DFT results

Formula  Symmetry  Case  Theory  Remark  Result
Li2NiSi3  No. 194  -  DFT-r2SCAN  -  lightness (L*) 81; CIELAB a* 2; b* value 2; C* value in CIELAB color space 3
bilayer Ti2AsTe2  -  -  r²SCAN+rVV10  this method failed a lab check: work of separation  interlayer separation energy 0.367 J m⁻²
monoclinic HfO2  No. 14  N at the O position (N_{O})  DFT-HSE06  the host may rearrange around N_O(+6); N_O(+6) may not be converged  total magnetic moment in charge state +6 1 μB
C15H12N4OS  P-1  -  r²SCAN+rVV10  -  stiffness coefficient c11 20.1 GPa; stiffness coefficient c12 7.1 GPa; stiffness coefficient c13 6.9 GPa; stiffness coefficient c22 27.4 GPa; stiffness coefficient c23 10.4 GPa; stiffness coefficient c33 39.8 GPa
TmAc2ScS6  No. 14  -  DFT-HSE06  4f levels left out  calculated bandgap energy 3.13 eV
3R-CuGaO2  -  -  DFT-r2SCAN  -  bandgap temperature coefficient dE_g/dT at room temperature -0.36 meV/K; zero-point renormalization of the band gap -246 meV; Eg(300 K) − Eg(static lattice) -307 meV; band gap shift ΔEg at room temperature relative to 0 K -61 meV; average electronic dielectric constant 5.50
VPd  No. 51  -  DFT (LDA)  -  ΔHf -0.21 eV per atom
(112) scheelite-type LiScF4 surface  -  F termination above F and F  DFT-r2SCAN  -  specific surface energy 0.54 J m⁻²